DFT results

KCuF5 (Imma) by r²SCAN shifted to the HSE06 gap → refractive index in the long-wavelength limit 2.12, high-frequency dielectric constant ε∞ 4.50, n at 589 nm 3.05, long-wavelength Δn 0.837, optical anisotropy Δn (589 nm) 2.550, direct optical absorption onset E_onset at 1 μm⁻¹ 2.37 eV
LaOS (Cmce), O vacancy, in the growth that favours it most by r²SCAN with HSE06 band edges → defect formation enthalpy with the Fermi energy at midgap 2.17 eV
cubic ZrO2 (111) with an orthorhombic ZrSi (010) overlayer, fit 2 by r²SCAN+rVV10 → shortest interatomic distance across the interface 1.80 Å, interface dipole potential 0.469 eV
SrIrNiZn (R3m), (11-20) surface, 6.3 Å film by HSEsol → WF 3.6 eV
MgPd3Sb (P2/m) by r2SCAN → total DOS at the Fermi energy calculated with SOC 0.34 per eV per atom
cubic NaCl (100)/orthorhombic AlInN2 (100) [wurtzite (11-20)] heterojunction by r²SCAN+rVV10 with HSE06 band edges → valence band offset (film relative to the substrate) -3.15 eV, conduction band offset (film relative to the substrate) 1.02 eV
TiNbPdZn (No. 99) by r2SCAN → μ0M 0.098 T, electron spin polarisation at εF 29 %
Cs2(OH)At (No. 11) by r²SCAN shifted to the HSE06 gap+SOC → refractive index for 589 nm light polarised parallel to the b-axis 1.81, refractive index at 589 nm in a direction 43° from the a axis 1.82, refractive index at 23° from [001] at a wavelength of 589 nm 1.83
Fr2RbPdF6 (I4/mmm) by r2SCAN → me* in the ab plane 43 mₑ
Si2N2O (No. 36), B replacing Si adjacent to P replacing Si by HSE06 (remark: some electrons of B_Si–P_Si(-4) may be the host's own; B_Si–P_Si(-4) may not be converged; the host may rearrange around B_Si–P_Si(-4)) → metastable trap level Et − Ev (3-/4-) 6.43 eV, metastable trap depth Ec − Et (3-/4-) 0.18 eV
YSc2AuC (No. 123) by r2SCAN → bare intraband plasma frequency ħω_p 2.96 eV, minimum Drude plasma frequency over polarization directions 2.00 eV, lowest plasmon frequency 12.83 eV, opaque-surface solar absorptance α_sol 54 %, visible transmittance T_vis at a film thickness of 10 nm 32 %, bandwidth of hyperbolic dispersion 0.00 eV
NaV3O7 (No. 62) by r²SCAN+U → modulus of elasticity in shear 27 GPa, E 68 GPa
BaNiO3-type BaTiSe3 by r²SCAN+SOC (remark: The undoped crystal's own electrons and holes change the coefficient by 10 μV/K or more up to 10²¹ per cm³ at 300 K, up to 10²¹ at 600 K and up to 10²¹ at 900 K, and the second set's often at heavier doping and lower temperature too. Those values, of which some even have their sign reversed, hang on the overlap, and on giving electrons and holes the same relaxation time. r2SCAN can close a real gap. HSE06 gives these bands no gap) → undoped a-axis Seebeck coefficient at 300 K 44 μV K⁻¹, undoped a-axis Seebeck coefficient at 600 K 98 μV K⁻¹, undoped a-axis Seebeck coefficient at 900 K 134 μV K⁻¹, c-axis Seebeck coefficient αc (undoped, T = 300 K) -68 μV K⁻¹, c-axis Seebeck coefficient αc (undoped, T = 600 K) -75 μV K⁻¹, c-axis Seebeck coefficient αc (undoped, T = 900 K) -56 μV K⁻¹
C16H14AuI3N2S4 (No. 11) by r²SCAN+rVV10 → mean atomic volume 14 Å³ per atom
NiTi/ZrO2 by r²SCAN with HSE06 band edges (remark: a learned potential made the glass; doubtful) → p-type SBH 4.048 eV
Si0.40625Ge0.59375/Si0.625Ge0.375 on Si0.5Ge0.5(001) by HSE06+SOC → conduction band offset (second layer relative to the first layer) -0.212 eV, valence band offset (first layer relative to the second layer) 0.178 eV, calculated energy gap of the first layer 0.955 eV, calculated energy gap of the second layer 0.920 eV